DFT results

[Meep, on r2SCAN] platinum: wire-grid extinction ratio (ER) at λ = 365 nm = 26.1 dB, wire-grid polarizer transmittance at 365 nm = 72 %